[r2SCAN] Zr6Sb2As (Amm2): hyperbolic bandwidth = 0.00 eV, mean imaginary part of the interband dielectric function from 800 to 2500 nm = 35
[r2SCAN] Mg₅Ag₃ (I4/mmm, no. 139): hyperbolic bandwidth = 0.00 eV, mean imaginary part of the interband dielectric function from 800 to 2500 nm = 19
[r2SCAN] NiPtSb (P21/m): hyperbolic bandwidth = 0.00 eV, mean imaginary part of the interband dielectric function from 800 to 2500 nm = 25
[r2SCAN] La₂YHfN₄ (P2/m, no. 10): hyperbolic bandwidth = 0.00 eV, mean imaginary part of the interband dielectric function from 800 to 2500 nm = 1.1
[r²SCAN+rVV10] GeTeSe (Pmm2): hyperbolic bandwidth = 0.41 eV, mean imaginary part of the interband dielectric function from 800 to 2500 nm = 2.0
[r2SCAN] ZrAu₆In (C2/m, no. 12): hyperbolic bandwidth = 0.00 eV, mean imaginary part of the interband dielectric function from 800 to 2500 nm = 48
[r2SCAN] La2Pt (Pnma): hyperbolic bandwidth = 0.00 eV, mean imaginary part of the interband dielectric function from 800 to 2500 nm = 40
[r2SCAN] MgZnGa₃ (P2₁/m, no. 11): hyperbolic bandwidth = 0.00 eV, mean imaginary part of the interband dielectric function from 800 to 2500 nm = 89
[r2SCAN] Sr3Ag3Ga8 (Immm): hyperbolic bandwidth = 0.00 eV, mean imaginary part of the interband dielectric function from 800 to 2500 nm = 29
[r2SCAN] BaCu₂ (I4₁/amd, no. 141): hyperbolic bandwidth = 0.00 eV, mean imaginary part of the interband dielectric function from 800 to 2500 nm = 29
[r2SCAN] Ta₄Nb₂W₅ (P-1, no. 2): hyperbolic bandwidth = 0.00 eV, mean imaginary part of the interband dielectric function from 800 to 2500 nm = 27